First-principles data

Crystal; Space group; System; Method; Remark; Result
intermetallic TaVMn; #74; -; r²SCAN; -; energy of formation -0.17 eV/atom
ordered CsKCdTe1.5Se0.5; #5; -; r²SCAN; without LO-TO splitting; top optical phonon 228 cm-1
KIrAsO6; P312; -; r²SCAN; -; "electrons per atom (filled shells, K 3p) 6.0; band centre from the valence band top (filled shells, K 3p) -11.21 eV; electrons per atom (filled shells, Ir 5d) 6.1; band centre from the valence band top (filled shells, Ir 5d) -4.69 eV; electrons per atom (filled shells, As 4s) 0.7; band centre from the valence band top (filled shells, As 4s) -9.43 eV"
GdCo2CmO6; #26; -; r²SCAN+U; -; "mean Bader charge (Gd) 2.17 e; mean Bader charge (Co) 1.54 e; mean Bader charge (Cm) 2.13 e; mean Bader charge (O) -1.23 e"
P-43m Cu3VSe4(110) on Immm Na2PtO2(001); -; -; r²SCAN+rVV10; -; "work of separation 0.965 J/m²; shortest distance across 1.84 Å; interface dipole 0.788 eV"
Au2GeTe; R-3m; -; r²SCAN; -; states at Fermi level with spin-orbit coupling 0.45 per eV per atom
AlF3(10-11)/LaBO3(100) heterojunction; -; -; r²SCAN+rVV10 with HSE06 band edges; -; "valence offset (film less substrate) -3.05 eV; conduction offset (film less substrate) 0.966 eV"
Mg3WN4 (magnesium tungsten nitride); #31; Li substitutional on Mg (Li(Mg)), Wyckoff 2a (0, 0.16, 0), at the chemical potential limit that most favors the defect; r²SCAN with HSE06 band edges; further charges may be stable; "formation energy with Fermi level at valence band top (charge 0) 2.49 eV; formation energy with Fermi level at valence band top (charge -1) 3.39 eV"
TiGe2O6; #15; Ge-on-Ti antisite defect (Ge(Ti)); r²SCAN with HSE06 band edges; further charges may be stable; "transition level above valence band (+1/0) 0.99 eV; transition level below conduction band (+1/0) 4.13 eV"
Ba3NiNb2O9; P-3m1; -; r²SCAN+U; -; "field gradient Vzz (Ni) 0.069 ×10²¹ V/m²; field gradient's asymmetry (Ni) 0.09; quadrupole coupling size (Ni) 0.271 MHz; highest NQR line (Ni) 0.136 MHz; field gradient Vzz (Nb) 0.85 ×10²¹ V/m²; field gradient's asymmetry (Nb) 0.02"
MgO(100)/rhombohedral InSe(0001) stack; -; -; r²SCAN+rVV10; -; "work of separation 0.30 J/m²; shortest distance across 3.22 Å; interface dipole -0.26 eV"
intermetallic MoCoIr2; #63; -; r²SCAN; -; "quadrupole coupling size (Co) 18.1 MHz; highest NQR line (Co) 3.77 MHz"
Sr2SiSe5; #8; -; GGA-PBEsol; -; energy of formation -1.12 eV/atom
Ag3(O2)F2; C2/m; -; r²SCAN; -; "elastic constant (C44) 18.3 GPa; elastic constant (C55) 20.1 GPa; elastic constant (C66) 10.2 GPa; elastic constant (C15) -8.0 GPa; elastic constant (C25) -11.4 GPa; elastic constant (C35) -0.9 GPa"
Ba3CrHf2O9; C2/m; -; r²SCAN+U; -; isochoric specific heat at 298 K 0.318 J/(g K)
Sc4Bi2PSe; P2/m; -; r²SCAN; -; mean interband ε2 from 800 to 2500 nm 11